DFT results

1. triclinic KHB2O4 (space group P1, triclinic): HSE conventional cell volume 101.0 Å³, number of formula units Z 1
2. orthorhombic Bi5As4Se (space group Immm, orthorhombic): r²SCAN cell volume 546.1 Å³, number of formula units Z 2
3. trigonal Cd3N2 (space group P-3m1, trigonal): r2SCAN+D3(BJ)-ATM volume of the conventional unit cell (Z = 1) 74.80 Å³
4. Tl2SnTe2 (space group Cm): r2SCAN+rVV10 conventional cell volume 996.6 Å³, number of atoms in the cell 30